DFT results

Sc4SbTe3 (space group I4/mmm) | r2SCAN+rVV10 | ε2 at 3 eV excluding the intraband (Drude) term: 8.2 | ε2 at 5 eV excluding the intraband (Drude) term: 8.2
BaCa3Te4 (space group Cmmm) | DFT-r2SCAN | lowest Γ-point phonon frequency excluding acoustic modes (imaginary reported as negative): 52.08 cm-1 | average high-frequency dielectric constant: 5.796 | orientationally averaged refractive index in the long-wavelength limit: 2.408
BaSrO2 (space group R-3m), Sr_i | r2SCAN with HSE06 band edges (remark: further charges may be stable) | double donor level (2+/+) above Ev: 3.97 eV | double donor level (2+/+) below Ec: 0.03 eV | donor level (+/0) above Ev: 3.99 eV | donor level (+/0) below Ec: 0.01 eV
CsRbMn2Cl6 (space group P63/mmc) | r2SCAN+U+rVV10 | average Bader charge of Cs: 0.88 e | average Bader charge of Rb: 0.89 e | average Bader charge of Mn: 1.45 e | average Bader charge of Cl: -0.78 e
SrPdTeO6 (space group P312) | DD-RSH-CAM with spin-orbit coupling | computed electronic band gap: 4.94 eV
SrCoSi6 (space group P4/mmm) | PET-OMat-S (machine-learned potential) | lowest Γ-point phonon frequency excluding acoustic modes (imaginary reported as negative): 110.6 cm-1
P-4m2 InGaAs2(001) [zincblende (100)] on Pnma LaAsTe(001) | r2SCAN+rVV10 with HSE06 band edges | Ev(InGaAs2) - Ev(LaAsTe): 0.296 eV | Ec(InGaAs2) - Ec(LaAsTe): 0.400 eV
hafnium monoboride (space group R-3m) | DFT-r2SCAN | density ρ: 11.90 g/cm^3 | E_hull (compound itself excluded from the hull): 28 meV per atom | cohesive energy (E_coh): 7.05 eV per atom | density of states at the Fermi energy: 0.30 per eV per atom [lab value: HfB (cubic B1, Fm-3m): density 12.8 g/cm³ (theoretical, from lattice)]
MgCuIn4 (space group I4/mcm) | DFT-r2SCAN | partial DOS of Cu 3d states at EF per eV and Cu atom: 0.065 | partial DOS of In 5s states at EF per eV and In atom: 0.099 | partial DOS of In 5p states at EF per eV and In atom: 0.31
Fe7Co (space group C2/m), (001)-oriented surface, terminated by half a plane of Fe, with Fe, Fe, Fe and Co beneath | DFT-r2SCAN | E_surf: 2.65 J/m²
K3RbPd2O4 (space group Cm) | DFT-r2SCAN | highest Γ-point phonon frequency of the simulation cell: 530.6 cm-1 | enthalpy of mixing ΔH_mix from the Immm end members Rb2PdO2 and K2PdO2: 5.114 meV per atom
trigonal rubidium hexafluorogermanate | DFT-r2SCAN | fluorine 2p occupation number per atom: 5.7 | centroid of the occupied F 2p PDOS (E_VBM = 0): -1.24 eV
(As0.875Ni0.125)2Se3 (space group P21/c), random substitutional alloy | r2SCAN+rVV10 | average As–Se nearest-neighbor distance: 2.44 Å | average Ni–Se nearest-neighbor distance: 2.38 Å
L10-ordered MnGa, (201)-oriented surface | DFT-r2SCAN | E_surf: 1.39 J/m²
Hf4ZnGa3 (space group Pmm2) | DFT-r2SCAN | principal component of the electric field gradient at the zinc site: 2.48 ×10²¹ V/m² | zinc electric field gradient (EFG) asymmetry parameter: 0.06 | magnitude of CQ(Zn): 7.30 MHz | highest pure quadrupole resonance frequency of zinc: 2.19 MHz
CaLaRhPt (space group Amm2) | DFT-r2SCAN | plasma energy ħω_p: 1.57 eV | Fermi velocity vF (rms): 3.56 ×10⁵ m/s | ρ·λ: 78.3 ×10⁻¹⁶ Ω m² | ħω_p,min: 1.10 eV | Drude plasma energy (maximum over directions): 2.21 eV | resistivity–mean free path product along the best axis: 42.0 ×10⁻¹⁶ Ω m²